Computed values

1. monoclinic Ba6Te5Se (space group C2/m): r2SCAN+rVV10 root-mean-square displacement of Ba along one axis at 298 K 0.114 angstrom, root-mean-square displacement of Te along one axis at 298 K 0.115 angstrom, root-mean-square displacement of Se along one axis at 298 K 0.118 angstrom
2. MgCrF4 (space group C2/c): r2SCAN+U root-mean-square displacement of Mg along one axis at 298 K 0.089 angstrom, root-mean-square displacement of Cr along one axis at 298 K 0.094 angstrom, root-mean-square displacement of F along one axis at 298 K 0.109 angstrom
3. Mg2Co3O8 (space group P63mc): r2SCAN+U root-mean-square displacement of Mg along one axis at 298 K 0.071 angstrom, root-mean-square displacement of Co along one axis at 298 K 0.056 angstrom, root-mean-square displacement of O along one axis at 298 K 0.070 angstrom
4. triclinic In2SiSeS2 (space group P-1): r2SCAN+rVV10 root-mean-square displacement of In along one axis at 298 K 0.240 angstrom, root-mean-square displacement of Si along one axis at 298 K 0.135 angstrom, root-mean-square displacement of Se along one axis at 298 K 0.160 angstrom, root-mean-square displacement of S along one axis at 298 K 0.159 angstrom
5. trigonal TcFr2F6 (space group P-3m1): r²SCAN root-mean-square displacement of Fr along one axis at 298 K 0.144 angstrom, root-mean-square displacement of Tc along one axis at 298 K 0.121 angstrom, root-mean-square displacement of F along one axis at 298 K 0.162 angstrom
6. orthorhombic Pd3Na2O4 (space group Immm): r²SCAN root-mean-square displacement of Na along one axis at 298 K 0.102 angstrom, root-mean-square displacement of Pd along one axis at 298 K 0.069 angstrom, root-mean-square displacement of O along one axis at 298 K 0.083 angstrom
7. ScPdGa (space group Pnma): r²SCAN root-mean-square displacement of Sc along one axis at 298 K 0.097 angstrom, root-mean-square displacement of Pd along one axis at 298 K 0.098 angstrom, root-mean-square displacement of Ga along one axis at 298 K 0.107 angstrom
8. orthorhombic CoHfAs (space group Pnma): r²SCAN root-mean-square displacement of Hf along one axis at 298 K 0.060 angstrom, root-mean-square displacement of Co along one axis at 298 K 0.069 angstrom, root-mean-square displacement of As along one axis at 298 K 0.061 angstrom
9. rhombohedral InYTeSe (space group R3m): r2SCAN+rVV10 root-mean-square displacement of Y along one axis at 298 K 0.112 angstrom, root-mean-square displacement of In along one axis at 298 K 0.175 angstrom, root-mean-square displacement of Te along one axis at 298 K 0.115 angstrom, root-mean-square displacement of Se along one axis at 298 K 0.112 angstrom
10. Ca5Ga2N4 (space group Cmce): r²SCAN root-mean-square displacement of Ca along one axis at 298 K 0.089 angstrom, root-mean-square displacement of Ga along one axis at 298 K 0.086 angstrom, root-mean-square displacement of N along one axis at 298 K 0.082 angstrom
11. monoclinic In2Ag2TeS3 (space group C2): r2SCAN+rVV10 root-mean-square displacement of Ag along one axis at 298 K 0.196 angstrom, root-mean-square displacement of In along one axis at 298 K 0.131 angstrom, root-mean-square displacement of Te along one axis at 298 K 0.139 angstrom, root-mean-square displacement of S along one axis at 298 K 0.136 angstrom
12. MgTiIrGa (space group F-43m): r²SCAN root-mean-square displacement of Mg along one axis at 298 K 0.089 angstrom, root-mean-square displacement of Ti along one axis at 298 K 0.076 angstrom, root-mean-square displacement of Ir along one axis at 298 K 0.084 angstrom, root-mean-square displacement of Ga along one axis at 298 K 0.105 angstrom